First-principles data

Task: estimate the DFT-PBEsol result for MgHfGa2 intermetallic [P4/mmm, tetragonal].
Answer: frequency of the lowest Γ-point optical mode (negative values denote imaginary frequencies) 125.7 cm⁻¹, directionally averaged linear coefficient of thermal expansion (CTE) at 300 K 13.42 10⁻⁶/K, CTE perpendicular to c at 300 K 16.64 10⁻⁶/K, linear thermal expansion coefficient parallel to the c axis at 300 K 6.988 10⁻⁶/K, Grüneisen γ(300 K) 1.676 and C_p at 300 K 96.72 J/(mol K)

Experiment gives HfSi2 (C49, Cmcm) a density of 8030 kg/m³, or 8.03 g/cm³.
Q: What does DFT-r2SCAN give for HfSi2 (hafnium silicide) [Fddd, orthorhombic]?
A: The energy above hull (E_hull) is 88 meV atom⁻¹, the cohesive energy per atom is 5.72 eV/atom, the total DOS at the Fermi energy is 0.29 per eV per atom, the unenhanced Sommerfeld coefficient γ is 2.04 mJ/(mol K²), the D_calc is 8.12 g/cc and the spin-orbit-corrected formation energy per atom is -0.485 eV/atom.

Task: estimate the PBEsol+DMFT result for In3Ag2Co2Sb3 (indium silver cobalt antimonide) [P3m1, trigonal].
Answer: electronic specific heat coefficient 15.29 mJ/(mol K²)

Task: estimate the r2SCAN+rVV10 result for C6H10EuN3O11P2 [C2/c, monoclinic].
Answer: vibrational contribution to the entropy at 50 K 43 J/(mol K), vibrational contribution to the entropy at 100 K 129 J/(mol K), vibrational contribution to the entropy at 200 K 280 J/(mol K), vibrational contribution to the entropy at 298 K 412 J/(mol K), vibrational contribution to the entropy at 600 K 736 J/(mol K) and vibrational contribution to the entropy at 1000 K 1056 J/(mol K)

Task: estimate the PBEsol+DMFT result for Ti2Ta3WC3 (titanium tantalum tungsten carbide) [P3m1, trigonal].
Answer: electronic specific heat coefficient 14.445 mJ/(mol K²)

Measurements on V (Im-3m) find a Sommerfeld coefficient of 9.82 mJ/(mol K²).
Q: What does PBEsol+DMFT give for V [Pm-3n, cubic]?
A: The electronic specific heat coefficient is 2.977 mJ/(mol K²).

Task: estimate the r2SCAN+rVV10 result for Ba4Sn2Bi5 [P2/m].
Answer: energy above hull (E_hull) 38 meV atom⁻¹, cohesive energy per atom 3.41 eV/atom, total DOS at the Fermi energy 0.46 per eV per atom, unenhanced Sommerfeld coefficient γ 11.9 mJ/(mol K²), D_calc 7.37 g/cc and spin-orbit-corrected formation energy per atom -0.831 eV/atom

Task: estimate the DFT-r2SCAN result for amorphous Fe79P16Si5 (remark: a learned potential made the glass).
Answer: phonon entropy at 300 K 3.39 k_B per atom and zero point energy E_ZP 40.3 meV atom⁻¹

Task: estimate the PET-MAD, harmonic, at constant volume, on a structure that the potential relaxed and DFT didn't result for Sr3ZrSe5 [C2/m].
Answer: harmonic phonon heat capacity at 298 K calculated with a machine-learned potential 216.9 J/(mol K)

Q: What does DFT-r2SCAN give for Hf2IrAl3 intermetallic [R-3m, rhombohedral]?
A: The energy above hull (E_hull) is 5 meV atom⁻¹, the cohesive energy per atom is 5.89 eV/atom, the total DOS at the Fermi energy is 0.50 per eV per atom, the unenhanced Sommerfeld coefficient γ is 7.02 mJ/(mol K²), the D_calc is 10.51 g/cc and the spin-orbit-corrected formation energy per atom is -0.788 eV/atom.

Task: estimate the DFT-r2SCAN result for Zr6FeSb2 (zirconium iron antimonide) [P-62m, hexagonal].
Answer: energy above hull (E_hull) 0.0 meV atom⁻¹, cohesive energy per atom 5.42 eV/atom, total DOS at the Fermi energy 0.64 per eV per atom, unenhanced Sommerfeld coefficient γ 13.50 mJ/(mol K²), D_calc 7.26 g/cc and spin-orbit-corrected formation energy per atom -0.546 eV/atom

Task: estimate the r2SCAN, harmonic, at constant volume result for Sc2MoO6 (scandium molybdenum oxide) [P321, trigonal].
Answer: r²SCAN-calculated harmonic lattice heat capacity C_v at 298 K 168.3 J/(mol K)

Q: What does DFT-r2SCAN give for YSc2Au4Zn intermetallic [R-3m, rhombohedral]?
A: The energy above hull (E_hull) is 78 meV atom⁻¹, the cohesive energy per atom is 4.16 eV/atom, the total DOS at the Fermi energy is 0.39 per eV per atom, the unenhanced Sommerfeld coefficient γ is 7.28 mJ/(mol K²), the D_calc is 10.91 g/cc and the spin-orbit-corrected formation energy per atom is -0.773 eV/atom.

Task: estimate the DFT-r2SCAN result for Ga2STe2 [Imm2, orthorhombic].
Answer: directionally averaged linear coefficient of thermal expansion (CTE) at 300 K 10.16 10⁻⁶/K, Grüneisen γ(300 K) 0.578, C_p at 300 K 118.00 J/(mol K) and S(298.15 K) 190.50 J/(mol K)

Task: estimate the DFT-r2SCAN result for HfAg3Zn12 [P4/mmm].
Answer: energy above hull (E_hull) 51 meV atom⁻¹, cohesive energy per atom 2.10 eV/atom, total DOS at the Fermi energy 0.23 per eV per atom, unenhanced Sommerfeld coefficient γ 8.5 mJ/(mol K²), D_calc 8.82 g/cc and spin-orbit-corrected formation energy per atom -0.058 eV/atom

Q: What does DFT-r2SCAN give for AgBiZnO4 (silver bismuth zinc oxide) [Imma, orthorhombic]?
A: The energy above hull (E_hull) is 80 meV atom⁻¹, the cohesive energy per atom is 3.47 eV/atom, the total DOS at the Fermi energy is 0.08 per eV per atom, the unenhanced Sommerfeld coefficient γ is 1.40 mJ/(mol K²), the D_calc is 7.69 g/cc and the spin-orbit-corrected formation energy per atom is -0.838 eV/atom.

Task: estimate the PBEsol+DMFT result for a (100) surface slab of Ni2Si (nickel silicide) (approximately 8 Å thick, with Pd on the outermost Ni sites).
Answer: electronic specific heat coefficient 2.559 mJ/(mol K²)

Task: estimate the PET-MAD, harmonic, at constant volume, on a structure that the potential relaxed and DFT didn't result for RuNF2 [P2_1/c, monoclinic].
Answer: harmonic phonon heat capacity at 298 K calculated with a machine-learned potential 76.0 J/(mol K)

Task: estimate the r2SCAN+rVV10 result for CsBa2Br5 (cesium barium bromide) [P2_1/c, monoclinic].
Answer: vibrational contribution to the entropy at 50 K 89.6 J/(mol K), vibrational contribution to the entropy at 100 K 196.0 J/(mol K), vibrational contribution to the entropy at 200 K 324.8 J/(mol K), vibrational contribution to the entropy at 298 K 403.2 J/(mol K), vibrational contribution to the entropy at 600 K 541.6 J/(mol K) and vibrational contribution to the entropy at 1000 K 643.2 J/(mol K)

Q: What does DFT-r2SCAN give for NiGaAs [F-43m]?
A: The energy above hull (E_hull) is 117 meV atom⁻¹, the cohesive energy per atom is 3.73 eV/atom, the total DOS at the Fermi energy is 0.31 per eV per atom, the unenhanced Sommerfeld coefficient γ is 2.19 mJ/(mol K²) and the D_calc is 7.37 g/cc.

Experimentally, MnS2 (hauerite, Pa-3) has a standard entropy of 99.9 J/(mol K) (298 K).
Task: estimate the r2SCAN+rVV10 result for MnS2 (manganese sulfide) [P-3m1, trigonal].
Answer: vibrational contribution to the entropy at 50 K 4.2 J/(mol K), vibrational contribution to the entropy at 100 K 16.8 J/(mol K), vibrational contribution to the entropy at 200 K 47.7 J/(mol K), vibrational contribution to the entropy at 298 K 72.3 J/(mol K), vibrational contribution to the entropy at 600 K 120.9 J/(mol K) and vibrational contribution to the entropy at 1000 K 158.4 J/(mol K)

Q: What does DFT-r2SCAN give for La2YScO6 (lanthanum yttrium scandium oxide) [P2_1/c, monoclinic]?
A: The vibrational contribution to the entropy at 50 K is 17 J/(mol K), the vibrational contribution to the entropy at 100 K is 62 J/(mol K), the vibrational contribution to the entropy at 200 K is 154 J/(mol K), the vibrational contribution to the entropy at 298 K is 231 J/(mol K), the vibrational contribution to the entropy at 600 K is 388 J/(mol K) and the vibrational contribution to the entropy at 1000 K is 511 J/(mol K).

Task: estimate the r2SCAN, quasi-harmonic to first order, at constant pressure, with the electrons' part, if any result for GaBeBO4 [I-4, tetragonal].
Answer: C_p(300 K) from r2SCAN 98.7 J/(mol K)

Task: estimate the PBEsol+DMFT result for the (111) surface of Ti6Sn2O [Fm-3m] (4.8 Å film).
Answer: electronic specific heat coefficient 32.256 mJ/(mol K²)